1. (20-1)-oriented Hf3NiSi3 surface (C2/m), slab: large: BEEF-vdW, on RPBE's structures BEEF-vdW hydrogen adsorption energy E_ads -0.50 eV